Simulation summary

orthorhombic RbAuTe (Pmma, #51) | r2SCAN+rVV10 shifted to the HSE06 gap | theoretical onset–gap separation (E$_{onset}$ − E$_{gap}$): 0.45 eV | direct absorption edge (α = 10 μm⁻¹): 2.13 eV | maximum theoretical PV efficiency for a 0.5-micrometer-thick absorber (direct absorption only): 17.4 %